Crystal	Space group	Case	measured	Functional	Remark	Result
rutile titanium dioxide	-	-	electronic permittivity = 7 (rutile, single crystal, direction not clearly stated), refractive index = 2.903 (rutile, at 589 nm, higher of two principal indices)	DFT-PBEsol	-	mean electronic relative permittivity 7.957; long-wavelength refractive index (mean over directions) 2.821
MgPdAuIn	P4/nmm	-	-	DFT-PBE	-	formation energy -0.5 eV per atom
NaPtP	P213	-	-	DFT-r2SCAN	-	resistivity at 300 K of a square wire 8 nm wide in r2SCAN 73.3 μΩ cm
tetragonal lead titanate	-	at 8 GPa	-	DFT-HSE06	-	computed band gap 2.7 eV
Cs3YAs2O6	P-3m1	-	-	DFT-r2SCAN	-	density 4.89 g/cm³; energy above competing phases 0 meV/atom; cohesive energy 4.57 eV/atom
tin dichloride difluoride	P2/c	-	-	rev-vdW-DF2	-	computed band gap 2.4 eV
NaCu4S4	C2/m	-	-	DFT-r2SCAN	-	formation energy -0.4 eV per atom
ordered CaTe0.5S0.5	P4/mmm	-	-	DFT-PBEsol	-	volume 27 Å³ per atom
galena (PbS)	Fm-3m	+1.5% biaxial strain in the (001) plane	unstrained PbS (Fm-3m): band gap = 0.4 eV (298 K)	DFT-PBEsol	-	computed band gap 0.3 eV
Cs2C7N10	P1	-	-	r2SCAN+rVV10	-	energy above competing phases 39 meV/atom
NaCl-type scandium monosulfide	-	-	-	optB86b-vdW	-	density of states within about 0.2 eV of the Fermi level 0.511 states/eV per atom; mean Fermi velocity 7.435 10⁵ m/s; Drude plasma energy (mean over directions) 6.751 eV; resistivity times mean free path, ρλ (mean over directions) 8.467 10⁻¹⁶ Ω m²
ZrCuGa	P-6m2	-	-	DFT-r2SCAN	-	formation energy -0.5 eV per atom
WS2	P63/mmc	sheet, 1 layer	-	vdW-DF	-	cleavage energy 0.3 J/m²
lead selenide	P4/m	-	PbSe (Fm-3m): density = 8.27 g/cm³ (theoretical (fully dense) density), cohesive energy = 523 kJ/mol, or 2.71 eV per atom (heats of formation)	r2SCAN+rVV10	-	density 7.56 g/cm³; energy above competing phases 90 meV/atom; cohesive energy 3.48 eV/atom
LuN	Fm-3m	-	density = 11.6 g/cm³	r2SCAN+rVV10	-	density 11.92 g/cm³; energy above competing phases -754 meV/atom; cohesive energy 6.85 eV/atom
ScVSb	Cmcm	-	-	r2SCAN+rVV10	the magnetic order is undecided	magnetic moment 0.2 μB per atom
Co3Si	P63/mmc	-	-	DFT-r2SCAN	-	density 8.03 g/cm³; energy above competing phases 96 meV/atom; cohesive energy 4.86 eV/atom; states at Fermi level 0.57 per eV per atom
ordered Sc0.5In0.5N	R-3m	-	-	GW (G0W0 from PBE)	-	computed smallest direct gap 3.007 eV
InAl2P3	Imm2	-	-	PET-OMAD-S+D3(BJ) (machine-learned potential)	-	volume 21 Å³ per atom
2H-SiC	P63mc	+1.6% biaxial strain in the (0001) plane	unstrained SiC (6H, P63mc): thermal conductivity = 273 W/(m K) (single crystal, along c, 300 K, semi-insulating); unstrained SiC (phase not stated): thermal conductivity = 4.9 W/(cm K) (300 K); unstrained SiC (α, P63mc): thermal conductivity = 490 W/(m K) (in the basal plane)	PET-OMat-S (machine-learned potential)	-	mean lattice thermal conductivity at 300 K 295.9 W/(m K); lattice thermal conductivity across the c axis at 300 K 304.6 W/(m K); lattice thermal conductivity along the c axis at 300 K 278.6 W/(m K); mean lattice thermal conductivity at 300 K with a single isotope of each element 327.6 W/(m K)
KNdGeS4	P21	-	-	r2SCAN, an upper bound	-	barrier to reversing the polarisation 7.6 meV per atom
TiOsZnSn	F-43m	-	-	DFT-HSE06	-	computed least direct gap 0.33 eV
TlYSnS3	P3m1	-	-	DFT-r2SCAN	-	computed least direct gap 1.64 eV
LaPtSi	I41md	-	-	PBEsol with the coupling to phonons	-	Sommerfeld coefficient γ 8.57 mJ/(mol K²)